Q: What does r2SCAN+rVV10 give for monoclinic SnGeAs2 (space group C2/m)?
A: The magnetic moment is 0.00 μB/formula unit.

Task: estimate the r²SCAN result for rhombohedral GaTi2CO2 (space group R-3m).
Answer: magnetic moment 0.00 μB/formula unit